Calculated properties

| crystal | symmetry | system | theory | remark | net magnetic moment [μB per atom] |
|---|---|---|---|---|---|
| ZrGeSiO6 | P312 | - | r²SCAN | - | 0.0 |
| InZnTi3 | #12 | - | r²SCAN | - | 0.0 |
| IrDySi3 | #107 | +2% uniaxial strain parallel to [100] | r²SCAN | doubtful: the cells may be in different spin or electronic states, so their differences needn't come from the stated change | 0.9 |
| Cd4FeHf | #216 | - | HSE06 | not the ground state | 0.3 |